Calculated properties

According to r2SCAN+rVV10 and r2SCAN, Ag2ScGaSe4 in I-4, no. 82 has a maximum clamped-film piezoelectric constant e<sub>31</sub>,f of 0.26 C m⁻² and a maximum energy harvesting figure of merit of 0.77 GPa.